DFT results

| formula | space group | functional | result |
|---|---|---|---|
| CoNiZnSn | F-43m, #216 | r²SCAN | absolute local spin moment on Co including SOC 1.33 μB; absolute local spin moment on Ni including SOC 0.28 μB; net spin moment with SOC 1.46 μB per formula unit |
| Ag3OsCl2F6 | C2/m, #12 | r²SCAN | absolute local spin moment on Os including SOC 1.32 μB |
| RbW2MoO8 | P-3m1, #164 | r²SCAN+U | absolute local spin moment on Mo including SOC 1.69 μB |
| Sr2HfRuO6 | I4/m | r²SCAN | absolute local spin moment on Ru including SOC 1.13 μB; net spin moment with SOC 1.99 μB per formula unit |
| YPaV2O8 | I-4m2, #119 | r²SCAN | absolute local spin moment on Pa including SOC 0.17 μB; net spin moment with SOC 1.98 μB per formula unit |
| Bi2MnTiO6 | R3, #146 | r²SCAN+U | absolute local spin moment on Mn including SOC 4.13 μB |
| Tl3Cu2NiBr9 | P-3m1, #164 | r²SCAN+U+rVV10 | absolute local spin moment on Cu including SOC 0.29 μB; absolute local spin moment on Ni including SOC 1.47 μB; net spin moment with SOC 0.28 μB per formula unit |
| MnGaSn | I4/mmm | r²SCAN | absolute local spin moment on Mn including SOC 3.62 μB |